DFT results

1. Tl5InI6 (C2/m): r2SCAN+rVV10 formation energy -0.66 eV per atom
2. Sr9In2As6Te3 (C2/m, No. 12): r2SCAN+rVV10 formation energy -1.40 eV per atom
3. MgMn4S4Te (I-4m2): MACE-MPA-0 (machine-learned potential) formation energy -0.63 eV per atom
4. GdHoTi2O7 (Fd-3m, No. 227), chemically disordered alloy: r2SCAN meta-GGA (remark: The cell didn't keep the structure that is given, since the atoms of one kind of site moved 0.10 Å together, so its values are those of a distorted form) formation energy -3.63 eV per atom
5. SeI3 (C2/m, No. 12): optB86b-vdW formation energy 0.00 eV per atom
6. TeSe3O (P1): r2SCAN+rVV10 formation energy -0.21 eV per atom
7. ZrHf2B6 (P6/mmm): mBEEF formation energy -1.02 eV per atom
8. MgGeBi2 (P-1, No. 2): r2SCAN+rVV10 formation energy -0.06 eV per atom
9. Fe10AlB3 (Fm-3m, No. 225): r2SCAN meta-GGA formation energy -0.12 eV per atom
10. delta-erbium(III) sulfide (P21/m, No. 11): optB86b-vdW formation energy -2.19 eV per atom
11. BaLaNbO5 (P1): r2SCAN meta-GGA formation energy -3.33 eV per atom
12. V15Pt (Pm-3m, No. 221): r2SCAN meta-GGA formation energy -0.15 eV per atom
13. CaRh3SnGe (P-6m2): r2SCAN meta-GGA formation energy -0.65 eV per atom
14. Ba2Zn6Si3 (P-62m, No. 189): r2SCAN meta-GGA formation energy -0.29 eV per atom
15. HfSnO4 (P21/m, No. 11): DFT-LDA formation energy -2.89 eV per atom
16. Sc3Hf3Ru8Bi2 (Pm-3m, No. 221): GGA-PBEsol formation energy -0.50 eV per atom
17. KBaVCl6 (P-31c, No. 163): r2SCAN+U+rVV10 formation energy -2.10 eV per atom
18. NiRuAl3 (Cmcm): GGA-PBEsol formation energy -0.55 eV per atom
19. ZnTiSb2O6 (Pm, No. 6): r2SCAN meta-GGA formation energy -1.96 eV per atom
20. NaSc2S3 (P-3m1): r2SCAN+rVV10 formation energy -2.08 eV per atom
21. Y2MgPt4Si3 (P-4m2, No. 115): r2SCAN meta-GGA formation energy -1.12 eV per atom
22. Cr0.5V1.5O3 (C2/c, No. 15), chemically disordered alloy: r2SCAN+U formation energy -2.48 eV per atom
23. Hf3Te (I-4, No. 82): r2SCAN meta-GGA formation energy -0.40 eV per atom
24. InZrSc5Sn (Amm2, No. 38): MACE-MPA-0 (machine-learned potential) formation energy -0.37 eV per atom
25. AgGa2AsTe2 (I-4m2, No. 119): SevenNet-0 (machine-learned potential) formation energy -0.30 eV per atom
26. CsZnUSe3 (Cmcm): r2SCAN+rVV10 formation energy -1.36 eV per atom
27. magnesium hexafluorotitanate (R-3, No. 148): DFT-LDA (remark: doubtful: it includes the strain energy of another functional's geometry) formation energy -3.70 eV per atom
28. Hg2Zn3STe4 (R3m): MS2 (remark: doubtful: it includes the strain energy of another functional's geometry) formation energy -0.30 eV per atom
29. NiHf2GeTe5 (P-3m1, No. 164): r2SCAN+rVV10 formation energy -0.71 eV per atom
30. Pd3Pt4Al (I4/mmm, No. 139): r2SCAN meta-GGA formation energy -0.38 eV per atom
31. IrSbS0.75Te0.25 (P213), random alloy: r2SCAN meta-GGA formation energy -0.52 eV per atom
32. MoMn3N (Pm-3m, No. 221): r2SCAN meta-GGA formation energy -0.11 eV per atom